First-principles data

Ti3NiAl2N [Fd-3m] | r²SCAN | net moment: 0.0 μB per atom
B4PAsSb2 [R3m] | GGA-PBEsol | lowest optical phonon at the zone centre (negative if imaginary): 81.03 cm⁻¹
CoRh2TiO6 [R3] | r2SCAN+U | elastic constant (C15): 1.5 GPa
FeNi2Au [Pmmm] | r2SCAN + spin-orbit coupling | orbital moments (spins along c, Ni): 0.046 μB
(NH4)2PO2NH2S [P-1] | r2SCAN+rVV10 | field gradient Vzz (P): 1.48 ×10²¹ V/m² | field gradient's asymmetry (P): 0.69 | field gradient Vzz (S): 16.2 ×10²¹ V/m² | field gradient's asymmetry (S): 0.11 | quadrupole coupling size (S): 27.1 MHz | highest NQR line (S): 13.6 MHz
orthorhombic CZSiS | r²SCAN | elastic constant (C44): 33.2 GPa | elastic constant (C55): 32.9 GPa | elastic constant (C66): 35.9 GPa
Si2Se [Cmcm] | r2SCAN + spin-orbit coupling (remark: The undoped crystal's own electrons and holes change the coefficient by 10 μV/K or more up to 10¹⁹ per cm³ at 300 K, up to 10²⁰ at 600 K and up to 10²⁰ at 900 K, and the second set's often at heavier doping and lower temperature too. Those values, of which some even have their sign reversed, hang on the gap, and on giving electrons and holes the same relaxation time. r2SCAN usually makes a gap too narrow. HSE06 gives these bands a gap of 0.50 eV) | undoped Seebeck coefficient (300 K): -23 μV/K | undoped Seebeck coefficient (600 K): -20 μV/K | undoped Seebeck coefficient (900 K): -21 μV/K
SrYMg2Au4 [R-3m] | r²SCAN | mean Bader basin volume (Sr): 19.8 Å³ | mean Bader basin volume (Y): 15.4 Å³ | mean Bader basin volume (Mg): 7.1 Å³ | mean Bader basin volume (Au): 33.2 Å³
CuZn2MnS4 [I-42m], at 300 K | r²SCAN (remark: metallic, and in good metals electrons carry most of the heat; the lattice part leaves out scattering by electrons, so may be too high) | lattice thermal conductivity (a): 15 W/(m K) | lattice thermal conductivity (b): 15 W/(m K) | lattice thermal conductivity (c): 16 W/(m K)
In2AsS [P4/mmm] | phonons alone in PBEsol, at 300 K | mean free path of electrons at 300 K: 11.4 nm
Hf2FeCoIr2Al2 [P-4m2] | r²SCAN | sizes of spin moments (with spin-orbit coupling, Co): 1.41 μB
CaAgF6 [P-1] | r²SCAN | energy above hull: 37 meV/atom | cohesive energy: 3.45 eV/atom | density: 3.93 g/cm³
CaAuO2 [C2/m] | MACE-MPA-0 (machine-learned potential) | volume: 15 Å³ per atom
Mn5CuAl6 [Cmmm] | r²SCAN | states at the Fermi level: 0.38 per eV per atom
Zr2Te [C2/m] | r2SCAN+rVV10 | absorption of a small sphere in water (400 to 700 nm): 15 μm²/μm³ | absorption of a small sphere in water (700 to 1350 nm): 6.4 μm²/μm³
Sb6S4Te5 [C2/m], 2D sheet, 2 layers | HISS+SOC | surface electron affinity: 4.8 eV